First-principles data

compound	symmetry	functional	optical dielectric constant (real part, 633 nm)	imaginary part of the dielectric function at 633 nm
La₂Pd₄As₃Te	P4̄m2	r2SCAN	1.5	15